Crystal; Symmetry; Case; Theory; Remark; Result
NiN₂O₂F₄; Pnnm; -; r²SCAN+rVV10; -; "shear modulus of elasticity 18 GPa; modulus of elasticity in tension 47 GPa"
manganosite (MnO); -; (2 1 0) facet, outermost layer MnO, subsurface MnO, from the bulk band edges; HSE06; -; surface IP 4.80 eV
NaCaNpCl₆; P3̄1c; -; r²SCAN+rVV10; -; "energy above hull (E_hull) 69 meV atom⁻¹; cohesive energy 4.26 eV per atom; ρ 3.37 g/cc; E_form (SOC) -2.442 eV per atom"
SrMg₂P₂; I4/mmm; -; TM; -; V/N 22.0 Å3/atom
TaMn2; I4/mmm; -; HSE12+SOC; without LO-TO splitting; top zone-centre optical mode 366 cm-1
NiGaSb; F4̄3m; -; r2SCAN; -; "Ni 3d PDOS at E_F (states/eV/Ni atom) 0.40; Ga 4s PDOS at E_F (states/eV/Ga atom) 0.14; Ga 4p PDOS at E_F (states/eV/Ga atom) 0.13; Sb 5s PDOS at E_F (states/eV/Sb atom) 0.070; Sb 5p PDOS at E_F (states/eV/Sb atom) 0.22"
NaCu₃Te₂; R3̄m; -; HSE06 + spin-orbit coupling; -; "electrical conductivity per relaxation time σ/τ of the undoped material at 600 K 0.0012 ×10¹⁸ per Ω m s; electrical conductivity per relaxation time σ/τ of the undoped material at 900 K 0.030 ×10¹⁸ per Ω m s"
C₁₈H₁₆O₅; Cc; -; r²SCAN+rVV10; -; "mean net atomic charge of C from Bader analysis 0.27 e; mean net atomic charge of H from Bader analysis 0.07 e; mean net atomic charge of O from Bader analysis -1.17 e"
HfGeO₄; I4̄m2; constrained to the HfSnO₄ lattice; HSE06; -; calculated E_gap 3.69 eV
rhombohedral Ti₂O₃(112̄0) deposited on tetragonal PbTiO₃(100); -; -; r²SCAN+rVV10 with HSE06 band edges; this method failed a lab check: a barrier's change between two metals on one substrate; "Schottky barrier Φ_n 0.237 eV; Schottky barrier Φ_p 2.62 eV"
MgMn₄O₈; C2/m; -; r²SCAN+U shifted to the HSE06 gap; -; "n(0) 2.33; ion-clamped dielectric constant 5.43; n at 589 nm 2.47; double refraction at long wavelengths 0.322; Δn at 589 nm 0.382; V_d 11"
orthorhombic PbBr₂(100) covered by cubic Au(100), fit 3; -; -; r²SCAN+rVV10; -; "smallest cross-interface atomic separation 2.71 Å; interfacial dipole -0.00945 eV"